Computed values

1. AgBiMo2O8 (silver bismuth molybdenum oxide) (I-4): rVV10+U volume of the unit cell 331.0 Å³, number of atoms in the cell 24, volume per atom 13.79 Å³